PET-MAD-S 1.6 (machine-learned potential) predicts that AuGa2 (space group Fm-3m) has a cell volume (12 atoms) of 226.1 Å³. r2SCAN predicts that In3Al3PN5 (space group P3m1) has a cell volume of 170.7 Å³ and a number of formula units Z of 1. PBEsol predicts that Ga3As2Sb (space group Imm2) has a cell volume of 297.3 Å³ and a number of atoms in the cell of 12. SevenNet-l3i5 (machine-learned potential) predicts that Fe8Co4SiGe3 (space group P-43m) has a cell volume of 184.6 Å³, a number of atoms in the cell of 16 and a volume per atom of 11.54 Å³. r2SCAN+U gives CrPaSi2O8 (space group I-4m2) a cell volume of 271.4 Å³ and a number of formula units Z of 2. PBE gives Au4Ni2Pd3Sb3 (space group P3m1) a cell volume (Z = 1) of 242.1 Å³. r2SCAN predicts that Mg4Ti2Ta3N9 (space group P-3m1) has a cell volume of 182.5 Å³, a number of formula units Z of 1 and a volume per atom of 10.14 Å³. PBEsol predicts that ScGaN2 (space group P-3m1) has a cell volume (12 atoms) of 123.8 Å³ and a volume per atom of 10.32 Å³. PBEsol gives CoSb2O6 (space group P-31m) (remark: not the ground state) a cell volume of 103.1 Å³ and a number of formula units Z of 1. PBE predicts that Ba2BiFeS5 (space group Pnma) has a cell volume (Z = 4) of 982.8 Å³. HSE06 gives La5YSc2O12 (space group P1) a cell volume (Z = 1) of 319.6 Å³. PBEsol gives HfVSi4 (space group Amm2) a cell volume (Z = 2) of 173.1 Å³.